Calculated properties

1. NiAs-type magnesium sulfide in P63/mmc, bands: hse06, direction: fastest, kelvin: 600, field: 100, length: 50: ensemble Monte Carlo (on r2SCAN's valleys corrected by HSE06) (remark: with couplings borrowed from higher states) maximum drift velocity of electrons at 600 K 0.98 10⁷ cm/s, field at which electrons reach 90% of their maximum velocity at 600 K 340 kV/cm, fall of the electrons' velocity between the field of its maximum and twice that field at 600 K 20 %, drift velocity of electrons at 100 kV/cm and 600 K 0.34 10⁷ cm/s, mean energy of electrons at 100 kV/cm and 600 K 0.118 eV, mean velocity of electrons over their first 50 nm at 100 kV/cm and 600 K 0.33 10⁷ cm/s